ZnGa2Te2Se2 (P1), at 600 K; r2SCAN+rVV10; lattice thermal conductivity within one 100 nm grain (a): 1.8 W/(m K); lattice thermal conductivity within one 100 nm grain (b): 1.9 W/(m K); lattice thermal conductivity within one 100 nm grain (c): 2.3 W/(m K)
CoIr2V (Pmmn, orthorhombic); PET-OMat-S (machine-learned potential); lowest optical phonon at the zone centre (negative if imaginary): 100.0 cm⁻¹